Y(CH<sub>3</sub>ON)<sub>2</sub>(HCO<sub>2</sub>)<sub>3</sub> (No. 5) was studied in r²SCAN, where its phonon contribution to the entropy (T = 50 K) equals 35 J/(mol K), its phonon contribution to the entropy (T = 100 K) equals 118 J/(mol K), its phonon contribution to the entropy (T = 200 K) equals 262 J/(mol K), its phonon contribution to the entropy (T = 298 K) equals 372 J/(mol K), its phonon contribution to the entropy (T = 600 K) equals 622 J/(mol K) and its phonon contribution to the entropy (T = 1000 K) equals 857 J/(mol K). VNi<sub>4</sub>Rh<sub>2</sub> (No. 1) was studied in r²SCAN, where its energy above hull (E<sub>hull</sub>) equals 82 meV atom⁻¹, its cohesive energy per atom equals 5.00 eV per atom, its electronic density of states at the Fermi level N(E<sub>F</sub>) equals 1.05 per eV per atom, its bare electronic specific heat coefficient γ equals 17.36 mJ/(mol K²) and its density equals 9.87 g/cm³. Ca4Fe9O17 (C2) was studied in r²SCAN, where its energy above hull (E<sub>hull</sub>) equals 15 meV atom⁻¹, its cohesive energy per atom equals 5.39 eV per atom, its electronic density of states at the Fermi level N(E<sub>F</sub>) equals 0.18 per eV per atom, its bare electronic specific heat coefficient γ equals 12.6 mJ/(mol K²) and its density equals 4.45 g/cm³. Mo<sub>2</sub>N (No. 59) was studied in r²SCAN, where its energy above hull (E<sub>hull</sub>) equals 2 meV atom⁻¹, its cohesive energy per atom equals 5.71 eV per atom, its electronic density of states at the Fermi level N(E<sub>F</sub>) equals 0.33 per eV per atom, its bare electronic specific heat coefficient γ equals 2.34 mJ/(mol K²) and its density equals 9.53 g/cm³. Experimentally, Mo2N (fcc, Fm-3m) has a density of 9.46 g/cm³.